Computed values

At the SevenNet-l3i5 (machine-learned potential) level, MnTi3Nb2 (R-3m) (remark: doubtful: it relaxed to a cell whose proportions differ from the given one's by over 8%) shows a ΔH_f of -0.05 eV atom⁻¹.